Calculations on Ba3SnRuO7 [I4mm] with r2SCAN yield a saturation magnetic polarisation J$_s$ of 0.14 T and a degree of spin polarisation at the Fermi energy of -90 %. With r2SCAN, we obtain for SrYNi$_{10}$ [No. 47] a saturation magnetic polarisation J$_s$ of 0.31 T and a degree of spin polarisation at the Fermi energy of -62 %. Calculations on BaNb$_2$F$_{11}$ [No. 72] with r2SCAN yield a saturation magnetic polarisation J$_s$ of 0.049 T and a degree of spin polarisation at the Fermi energy of 100 %. Calculations on Ta$_5$Fe [No. 12] with r2SCAN yield a saturation magnetic polarisation J$_s$ of 0.051 T and a degree of spin polarisation at the Fermi energy of -2 %.